compound; symmetry; method; result
hexagonal Al₂TeSe; P6̄m2; HSE06+D3; "unit cell volume 227.4 Å³; number of formula units Z 2"
monoclinic Ag₂SeS₃; Cc; r2SCAN; "conventional cell volume 538.4 Å³; number of atoms in the cell 24; volume per atom 22.43 Å³"
monoclinic Al₂B₆P₂Sb₅As; Cm; PBEsol; "volume of the unit cell 575.1 Å³; number of atoms in the cell 32"
orthorhombic InGaSe₃; Cmc2₁; PET-OMat-S+D3(BJ) (machine-learned potential); cell volume V (Z = 4) 511.4 Å³
orthorhombic Ru₂Si₃; Pbcn; revPBE+D3; conventional cell volume (40 atoms) 532.4 Å³
monoclinic CsSbSe₂; P2₁/c; HSE06; "cell volume V 601.3 Å³; number of atoms in the cell 16"
tetragonal Pd₄AuIn₃; P4/mmm; SevenNet-l3i5 (machine-learned potential); "unit cell volume 141.6 Å³; number of formula units Z 1"
tetragonal In₅P₃As₂; I4̄m2; PBE; "volume of the conventional unit cell 553.8 Å³; number of formula units Z 2; volume per atom 27.69 Å³"
rhombohedral KSn₂(AsO₄)₃; R3̄c; r2SCAN; "cell volume V (hexagonal axes, Z = 6) 1656 Å³; volume per atom 15.33 Å³"
KNa2Sb; R3m; r2SCAN; cell volume (hexagonal axes, Z = 3) 445.2 Å³
monoclinic Ba₃Zn₂O₅; P2₁/c; r2SCAN; "cell volume 1386 Å³; number of formula units Z 8; volume per atom 17.32 Å³"
tetragonal Zn₂SnSe₄; I4̄; r2SCAN; "unit-cell volume 359.0 Å³; number of formula units Z 2"
rhombohedral LaScP₂; R3̄m; r2SCAN; "cell volume (hexagonal axes) 277.7 Å³; number of atoms in the cell 12; volume per atom 23.14 Å³"
monoclinic GaAsO₄; P2₁/c; r2SCAN; "volume of the conventional unit cell 113.9 Å³; number of formula units Z 2"
CaB6; Pm-3m; r2SCAN; "unit cell volume 70.79 Å³; number of formula units Z 1"
CaZrO3; I4/mcm; MACE-MPA-0 (machine-learned potential); unit cell volume (Z = 4) 273.7 Å³
NbIrAl2; I-4m2; r2SCAN; "cell volume 122.8 Å³; number of formula units Z 2; volume per atom 15.35 Å³"
tetragonal Au₅FBr₄; I4/mmm; PBEsol; unit-cell volume (20 atoms) 444.2 Å³
orthorhombic LaLuNiCu; Amm2; LDA; "unit cell volume 159.4 Å³; number of atoms in the cell 8; volume per atom 19.93 Å³"
monoclinic PbGe₅SSe₅; Pm; PBEsol; "unit cell volume 271.3 Å³; number of atoms in the cell 12; volume per atom 22.61 Å³"
orthorhombic W₃MoS₈; Imm2; PBE+D3(BJ); "unit cell volume 417.1 Å³; number of formula units Z 2"
monoclinic Pd₃PtGeSi₃; Pm; PET-MAD-S 1.6 (machine-learned potential); "unit cell volume (Z = 1) 121.6 Å³; volume per atom 15.20 Å³"
Hf3ZrO8; P-1; r²SCAN+rVV10; "conventional cell volume 264.9 Å³; number of formula units Z 2"
triclinic Zn₂SnSiSb₂P₂; P1; r2SCAN; conventional cell volume (8 atoms) 197.5 Å³